Simulation summary

orthorhombic Y3SiSe2 (Immm), spin-orbit: if heavy by r2SCAN → r2SCAN electron-phonon resistivity at 300 K in the lowest-resistivity direction, including any SOC correction 17.06 μΩ cm, resistivity anisotropy ρ_max/ρ_min (r2SCAN, with any spin-orbit correction) 1.22, phonon-limited resistivity at 77 K from the Ziman formula (r2SCAN, including any spin-orbit correction) 2.78 μΩ cm, d ln ρe-ph/dT at T = 300 K (r2SCAN, SOC-corrected where applicable) 0.369 % per K, Drude transport lifetime τtr at T = 300 K 15.6 fs, unscreened plasma frequency ωp from the r²SCAN functional 4.02 eV